Computed values

Ag16Zn8WSi7O32 (P1, triclinic) by r²SCANh => formation energy from the elements -1.57 eV atom⁻¹
cubic antiperovskite Ca3AsN, holes by HSE06 with spin–orbit coupling => maximum power factor divided by relaxation time at 300 K 4.5 ×10¹⁰ W/(m K² s), maximum power factor divided by relaxation time at 600 K 15 ×10¹⁰ W/(m K² s), maximum power factor divided by relaxation time at 900 K 30 ×10¹⁰ W/(m K² s)
GdAgSe2 (I4_1md, tetragonal) by r²SCAN+rVV10 => net magnetization 0.00 μ_B/atom
ZnNi9O10 (P-1) by HSE => formation energy from the elements -1.47 eV atom⁻¹